DFT results

According to r2SCAN+rVV10, rhombohedral KPd₃Br₇ (space group No. 146) has a unit cell volume (hexagonal axes) of 897.6 Å³ and a number of atoms in the cell of 33. At the DFT-PBE level, tetragonal Ni₂AlSi (space group No. 139) shows a conventional cell volume (Z = 2) of 92.32 Å³. According to r2SCAN+rVV10, tetragonal Rb₂Hg₂PdI₄ (space group No. 139) has a unit cell volume (18 atoms) of 633.2 Å³. According to r2SCAN+rVV10, WTe2 (space group Pmn21) has a unit cell volume (Z = 4) of 316.1 Å³. According to r2SCAN+rVV10, monoclinic RbLiNpCl₅ (space group No. 15) has a cell volume V of 976.0 Å³, a number of atoms in the cell of 32 and a volume per atom of 30.50 Å³. According to DFT-PBE, monoclinic Ge₃Si₃N₈ (space group No. 6) has a volume of the conventional unit cell of 162.7 Å³ and a number of formula units Z of 1. At the DFT-r2SCAN level, monoclinic Zr₄HfVN₆ (space group No. 12) shows a unit cell volume (Z = 2) of 312.2 Å³. At the PET-MAD-S 1.6 (machine-learned potential) level, rhombohedral InB₄N₅ (space group No. 160) shows a volume of the conventional unit cell (hexagonal axes) of 223.7 Å³ and a number of atoms in the cell of 30. According to DFT-r2SCAN, CsCl-type ZrCu has a unit cell volume of 34.72 Å³, a number of atoms in the cell of 2 and a volume per atom of 17.36 Å³. According to DFT-PBEsol, monoclinic MoO₂ (space group No. 14) has a unit cell volume (Z = 4) of 130.1 Å³. At the DFT-r2SCAN level, orthorhombic RuPd₂Pt₆ (space group No. 71) (remark: doubtful: the cells may be in different spin or electronic states, so their differences needn't come from the stated change) shows a unit-cell volume of 270.8 Å³, a number of formula units Z of 2 and a volume per atom of 15.05 Å³. According to r2SCAN+rVV10, rhombohedral Sb₂SiS₃F₄ (space group No. 146) has a unit-cell volume (hexagonal axes, Z = 3) of 635.4 Å³ and a volume per atom of 21.18 Å³. At the DFT-PBEsol level, cubic NaAsF₆ (space group No. 225) (remark: doubtful) shows a unit cell volume of 529.5 Å³ and a number of formula units Z of 4. According to r2SCAN+rVV10, monoclinic Ca₂Si₅N₈ (space group No. 9) has a cell volume V (Z = 4) of 717.0 Å³. At the DFT-r2SCAN level, hexagonal CdSnS₂ (space group No. 187) shows a unit cell volume of 107.1 Å³ and a number of formula units Z of 1. At the DFT-PBEsol level, monoclinic Hf₃ZrPt₄Ga₂Bi₂ (space group No. 5) shows a volume of the unit cell of 498.5 Å³ and a number of formula units Z of 2.